Computed values

r²SCAN with HSE06 band edges predicts that S vacancy in SrSc2S4 [Pnma] (site 4c at 0.38 0.25 0.53, in the growth that favours it most) (remark: further charges may be stable) has a formation energy with Fermi level in mid gap of 0.32 eV.